DFT results

formula, space group, method, result
CsAuBr2F, I4/mmm, r2SCAN shifted to the HSE06 gap+SOC, photon energy hν at the 10 per micron onset of direct absorption 0.39 eV; ideal PCE at 0.5 μm absorber thickness (direct transitions only) 8.4 %
C8H24Cl6N2Re, Fm-3m, r2SCAN+rVV10 shifted to the HSE06 gap, photon energy hν at the 10 per micron onset of direct absorption 4.88 eV; coefficient of direct absorption for 589 nm light 0.00 per μm; ideal PCE at 0.5 μm absorber thickness (direct transitions only) 0.0 %
Rb₂Cd₂(SO₄)₃, P2₁3, r2SCAN shifted to the HSE06 gap, photon energy hν at the 10 per micron onset of direct absorption 7.59 eV; coefficient of direct absorption for 589 nm light 0.00 per μm; ideal PCE at 0.5 μm absorber thickness (direct transitions only) 0.0 %